## Cs2RbPaS4 (space group No. 10)
r²SCAN+rVV10 shifted to the HSE06 gap results
refractive index at 589 nm (at 50° from a): 2.06
refractive index at 589 nm (along b): 2.23
refractive index at 589 nm (at 32° from c): 2.28

## NiAu2 (space group No. 139)
BEEF-vdW results
volume: 16.0 Å³ per atom

## SnGe3 (space group No. 160), neutral antisite Sn on the Ge sublattice (Sn_Ge) (site 6 of 6), 32-atom cell
r2SCAN meta-GGA results
mean outward shift of the defect site's first shell of neighbours: 0.111 Å
largest shift of a host atom: 0.167 Å

## Be2TeSe (space group P-4m2)
r2SCAN meta-GGA results
electrons per atom (filled shells, Te 5s): 1.4
band centre from the valence band top (filled shells, Te 5s): -11.11 eV
electrons per atom (filled shells, Te 5p): 4.1
band centre from the valence band top (filled shells, Te 5p): -2.62 eV
electrons per atom (filled shells, Se 4p): 4.3
band centre from the valence band top (filled shells, Se 4p): -3.35 eV